Calculated properties

Aurivillius-phase SrBi2Ta2O9 in Cmc21, at 300 K | r2SCAN | median v_g (heat carriers, highest-κ direction) 1.7 km/s | median phonon lifetime (heat-carrying modes, κ_max direction) 1.0 ps
Zr3Ni4Bi2Sb2 in I-42m | r2SCAN | frequency of the highest polar LO mode 249 1/cm